Simulation summary

## monoclinic Rb3BAs2 (C2/c, no. 15)
DFT-HSE06 results
E_form: -0.38 eV per atom

## orthorhombic Fe2GeO5 (Cmcm, no. 63)
DFT-r2SCAN results
E_form: -1.63 eV per atom

## trigonal RhPd7Pt4 (P-3m1, no. 164)
DFT-r2SCAN results
E_form: -0.01 eV per atom

## LaMgCu17 (R3m)
DFT-r2SCAN results
E_form: -0.03 eV per atom

## CuAlSTe (I212121)
DFT (LDA) results
E_form: -0.56 eV per atom

## triclinic C4H9Br2NO2Pb2 (P-1, no. 2)
r2SCAN+rVV10 results
E_form: -0.49 eV per atom

## triclinic C10H10Br2Cl4CuN2 (P-1, no. 2)
r2SCAN+rVV10 results
E_form: -0.21 eV per atom

## hexagonal W4TaN5 (P-6m2, no. 187)
DFT-PBEsol results
E_form: -0.48 eV per atom

## monoclinic KAgPS3 (C2/m, no. 12)
r2SCAN+rVV10 results
E_form: -0.69 eV per atom

## monoclinic Y6Ge3Se2S (C2/m, no. 12)
DFT-PBEsol results
E_form: -1.49 eV per atom

## rhombohedral Pb2CdSnTe4 (R3m, no. 160)
DFT-PBEsol results
E_form: -0.32 eV per atom

## trigonal PdRuMoO6 (P312, no. 149)
DFT-r2SCAN results
E_form: -1.30 eV per atom

## Li2InICl2 (I-42m)
DFT-HSE06 results
E_form: -1.41 eV per atom

## trigonal PbBr2 (P-3m1, no. 164)
HSE06+D3 results
E_form: -0.94 eV per atom
experiment: PbBr2 (PbCl2 type, Pnma): formation enthalpy = -66.2 kcal/mol (298 K)

## triclinic BiMnNbO5 (P-1, no. 2)
r2SCAN+U results
E_form: -2.26 eV per atom

## monoclinic CoS (C2/m, no. 12)
r2SCAN+rVV10 results
E_form: -0.35 eV per atom
experiment: CoS (β, P63/mmc): formation enthalpy = -19.8 kcal/mol, or -0.429 eV/atom (298 K)

## orthorhombic KLiSeO4 (Imm2, no. 44), Imm2-type ordering
MACE-MPA-0 (machine-learned potential) results
E_form: -1.31 eV per atom

## monoclinic FeAsS4 (C2/m, no. 12)
r2SCAN+rVV10 results
remark: not the ground state
E_form: -0.32 eV per atom

## orthorhombic Sc2CuZn (Cmcm, no. 63)
DFT-r2SCAN results
E_form: -0.34 eV per atom

## orthorhombic Ba2MnP2 (Ibam, no. 72)
r2SCAN+rVV10 results
E_form: -1.16 eV per atom

## antiperovskite Sr3SnO (Pm-3m)
DFT-HSE06 results
E_form: -1.57 eV per atom

## monoclinic LiBiSi2O6 (C2/c, no. 15)
DFT-r2SCAN results
E_form: -2.51 eV per atom

## monoclinic Bi3MoO6Cl3 (P2_1/m, no. 11)
r2SCAN+D4 results
E_form: -1.63 eV per atom

## monoclinic Ca2La2InSnGe4 (P2/m, no. 10)
DFT-r2SCAN results
E_form: -0.77 eV per atom